Q: What does DFT (LDA) give for Y₂HgP₂Br₂ in R3m?
A: The cell volume V (hexagonal axes) is 1157 Å³ and the number of atoms in the cell is 42.

Task: estimate the CHGNet 0.3.0 (machine-learned potential) result for Ca₂Rh in Fm3̄m.
Answer: cell volume V (Z = 4) 340.5 Å³

Task: estimate the DFT (PBE) result for Na₃YI₆ in R3̄.
Answer: cell volume V (hexagonal axes, 30 atoms) 1226 Å³

Q: What does DFT (r2SCAN) give for BSiSbN₄ in R3?
A: The cell volume V (hexagonal axes) is 305.8 Å³ and the number of formula units Z is 3.

Task: estimate the PET-OMat-S (machine-learned potential) result for CdTaN₂ in P4/mmm.
Answer: cell volume V 47.66 Å³ and number of formula units Z 1

Task: estimate the AM05 result for MgZn₂Se₃ in P31m.
Answer: cell volume V 286.2 Å³ and number of atoms in the cell 12

Task: estimate the DFT (r2SCAN) result for AsB3O6 in C2.
Answer: cell volume V 214.3 Å³, number of formula units Z 2 and volume per atom 10.72 Å³

Q: What does DFT (r2SCAN) give for La₈Ir₂₄GaAl₁₅ in Cmm2?
A: The cell volume V is 1682 Å³ and the number of formula units Z is 2.

Task: estimate the DFT (r2SCAN) result for LiNiSn in Pnma.
Answer: cell volume V 202.2 Å³ and number of atoms in the cell 12

Q: What does PET-OMAD-S (machine-learned potential) give for PdPt₅Ge₃ in Amm2?
A: The cell volume V is 271.1 Å³ and the number of atoms in the cell is 18.

Q: What does PET-MAD-S 1.6 (machine-learned potential) give for TiGe in F4̄3m?
A: The cell volume V (Z = 4) is 196.1 Å³ and the volume per atom is 24.51 Å³.

Task: estimate the DFT (LDA) result for HfO2 in P42/nmc.
Answer: cell volume V (6 atoms) 63.84 Å³